Calculated properties

Q: What does the study of adsorption in HSE06 (starting from r2SCAN's structures) give for the (0001) surface of W2N3 [P63/mmc] (slab: large)?
A: The adsorption energy E_ads of O at the HSE06 level is -1.145 eV.

Task: estimate the the study of adsorption in HSE06 (starting from r2SCAN's structures) result for the (31-2) surface of Ta2V3C4 (tantalum vanadium carbide) [C2/m].
Answer: adsorption energy E_ads of O at the HSE06 level -1.353 eV